Simulation summary

With r2SCAN+rVV10, we obtain for Ga2 Se2 Te1 (I4₁md, no. 109) a magnetic moment of 0.00 μB per formula unit.
With DFT-r2SCAN, we obtain for orthorhombic PtSi (Pnma, no. 62) a magnetic moment of 0.00 μB per formula unit.
With DFT-r2SCAN, we obtain for Li1 Mn4 O10 Tl1 (Pm, no. 6) (remark: another spin order may be lower) a magnetic moment of 12.0 μB per formula unit.
With r2SCAN+rVV10, we obtain for YScTe2 (Imm2) a magnetic moment of 1.77 μB per formula unit.
Calculations on O12 Pu1 Tl4 U3 (C2/m, no. 12) with r2SCAN+U yield a magnetic moment of 0.00 μB per formula unit.
Calculations on Se2 Si1 (P2₁/c, no. 14) with r2SCAN+rVV10 yield a magnetic moment of 0.00 μB per formula unit.
Calculations on Be2 Cl6 Zn1 (P4̄n2, no. 118) with DFT-PBE yield a magnetic moment of 0.00 μB per formula unit.
With r2SCAN+U, we obtain for Cl6 Co1 Ni2 (P3̄1m, no. 162) a magnetic moment of 0.00 μB per formula unit.
With DFT-r2SCAN, we obtain for AcNb2O6 (P4/mmm) (remark: the magnetic order is undecided) a magnetic moment of 0.48 μB per formula unit.
Calculations on Pt2 Se5 Te3 V2 (P3m1, no. 156) with OFR2 (remark: another spin order may be lower) yield a magnetic moment of 2.51 μB per formula unit.
Calculations on Ag2Ge2Sb2Se5S (Pc) with DFT-r2SCAN yield a magnetic moment of 0.00 μB per formula unit.
Calculations on Cl1 I1 Zn1 (Pna2₁, no. 33) with DFT-r2SCAN yield a magnetic moment of 0.00 μB per formula unit.